DFT results

Crystal & Symmetry & Functional & Result & measured \\
\hline
antifluorite Mg2Sn & Fm-3m & HSE06 hybrid DFT & calculated least direct gap 2.05 eV; calculated band gap with spin-orbit coupling 0.00 eV & smallest direct gap = 1.2 eV, band gap = 0.33 eV (antifluorite, 0 K) \\
rhombohedral Ba$_2$IrPdGa$_6$ & R-3m & r2SCAN meta-GGA & colour CIELAB (L*) 78; colour CIELAB (a*) -2; colour CIELAB (b*) 0.00; colour CIELAB (C*) 2 & - \\